BaSm$_2$Ti$_4$O$_{12}$ (Pm, monoclinic) was studied in DFT (LDA), where its unit cell volume equals 1994 Å³, its number of atoms in the cell equals 171 and its volume per atom equals 11.66 Å³.
Rb3MoO3F3 (R3) was studied in CHGNet 0.3.0+D3(BJ) (machine-learned potential), where its unit cell volume (hexagonal axes) equals 575.6 Å³ and its number of atoms in the cell equals 30.
Within r²SCAN+rVV10, Cs$_2$NaRhBr$_6$ (P$\bar{3}$m1, trigonal) is found to have a unit cell volume of 320.6 Å³, a number of formula units Z of 1 and a volume per atom of 32.06 Å³.
Within PET-OMat-S (machine-learned potential), Pb$_2$CdSnTe$_4$ (Cccm, orthorhombic) is found to have a volume of the conventional unit cell of 1060 Å³ and a number of atoms in the cell of 32.
ordered InAs$_{0.2}$Sb$_{0.8}$ (R3m, rhombohedral) was studied in DFT (LDA), where its cell volume (hexagonal axes, 30 atoms) equals 972.6 Å³.
Within DFT-HSE06, ZrSiGe2 (Pmm2) is found to have a unit cell volume of 206.7 Å³ and a number of atoms in the cell of 8.
Within rev-vdW-DF2, Sc3SbI6 (P-6) is found to have a unit cell volume of 384.9 Å³ and a number of formula units Z of 1.
Co$_2$AlGe$_2$ (C2/m, monoclinic) was studied in DFT-PBEsol, where its cell volume V (Z = 2) equals 132.1 Å³.
RbGaS$_2$ (Ama2, orthorhombic) was studied in DFT-PBEsol, where its unit cell volume equals 502.5 Å³, its number of formula units Z equals 4 and its volume per atom equals 31.41 Å³.
Within PET-OMat-S+D3(BJ) (machine-learned potential), Cu$_3$TaSSe$_3$ (R3m, rhombohedral) is found to have a unit-cell volume (hexagonal axes, Z = 3) of 505.3 Å³.
Within DFT (LDA), Ga$_3$AlAsSb$_2$P (Pm, monoclinic) is found to have a volume of the conventional unit cell of 193.9 Å³ and a number of formula units Z of 1.
SrCr$_2$O$_4$ (P2/c, monoclinic) was studied in r²SCAN+U, where its unit cell volume (14 atoms) equals 176.1 Å³.
rock-salt EuTe (Fm$\bar{3}$m, cubic) was studied in DFT-r2SCAN, where its unit cell volume (8 atoms) equals 282.5 Å³.
Within SevenNet-0 (machine-learned potential), LiVF4 (I41/a) is found to have a volume of the conventional unit cell of 249.7 Å³ and a number of atoms in the cell of 24.
Within DFT-PBEsol, MgHf2N (C2/m) (remark: doubtful: it relaxed to a cell whose proportions differ from the given one's by over 8%) is found to have a unit cell volume (8 atoms) of 134.6 Å³.
Within optB88-vdW, Sr$_2$ScBiO$_6$ (R$\bar{3}$, rhombohedral) is found to have a unit cell volume (hexagonal axes) of 423.7 Å³, a number of formula units Z of 3 and a volume per atom of 14.12 Å³.